Simulation summary

r²SCAN+rVV10 gives Si₂Te [No. 63] a unit cell volume of 310.8 Å³ and a number of formula units Z of 4.
r²SCAN+rVV10 predicts that K2ZnSnSe4 [I-42m] has a unit cell volume (16 atoms) of 427.0 Å³ and a volume per atom of 26.69 Å³.
LAK gives CuAu-ordered GaAlN2 [P-4m2] a unit cell volume of 44.48 Å³ and a number of atoms in the cell of 4.
r2SCAN predicts that Ac₂ScInS₆ [No. 14] has a volume of the unit cell (Z = 2) of 487.0 Å³.
LDA gives B2 VRu [No. 221] a conventional cell volume (2 atoms) of 25.86 Å³ and a volume per atom of 12.93 Å³.
PET-MAD-S 1.6+D3(BJ) (machine-learned potential) predicts that Ga₂Al₂NAs₃ [No. 38] has a cell volume of 306.3 Å³ and a number of atoms in the cell of 16.
HSE06 gives KAlH₄ (potassium aluminum hydride) [No. 15] a unit cell volume (Z = 4) of 364.6 Å³.
PET-OMat-S (machine-learned potential) predicts that delta-Ni₂Al₃ has a volume of the unit cell (5 atoms) of 69.02 Å³ and a volume per atom of 13.80 Å³.
PBEsol gives CaZnN [No. 131] a volume of the unit cell of 95.65 Å³ and a number of formula units Z of 2.
PBEsol gives Cd₃In₃P₃Se₂S [No. 8] a volume of the conventional unit cell of 626.5 Å³, a number of atoms in the cell of 24 and a volume per atom of 26.11 Å³.
r2SCAN predicts that Pb₅Hg₂Se₂Te₅ [No. 160] has a cell volume V (hexagonal axes, Z = 3) of 1332 Å³.
PET-OMAD-S (machine-learned potential) gives SrCaAuBi [No. 216] a cell volume of 450.9 Å³ and a number of formula units Z of 4.
PBEsol gives KLi3O2 [Pn-3m] a volume of the conventional unit cell of 154.4 Å³ and a number of atoms in the cell of 12.
BEEF-vdW predicts that CdNbPd₂ [No. 123] has a unit cell volume (4 atoms) of 69.06 Å³.
RPBE gives rock-salt HfN [Fm-3m] a unit-cell volume of 95.68 Å³ and a number of atoms in the cell of 8.
r²SCAN+U+rVV10 predicts that Cs₂CoCl₅ [No. 123] has a conventional cell volume (Z = 1) of 252.0 Å³.